Computed values

[r2SCAN] ThO(CN2) (space group P21/m): crystal density = 6.65 g/cc, cohesive energy = 6.91 eV/atom
[r²SCAN+rVV10] SnHf2S6 (space group P-1): calculated bandgap = 1.02 eV